Within DFT (r2SCAN), AgCd2GaSe4 [Cm] (+1% biaxial strain in the (010) plane) is found to have a first-shell Ga bond distance (max.) of 2.542 Å and a lattice strain perpendicular to the (010) planes of -1.035 %.